Ca6Sc2O [Fm-3m] by SevenNet-l3i5 (machine-learned potential) (remark: without LO-TO splitting) -> top optical phonon 249 cm⁻¹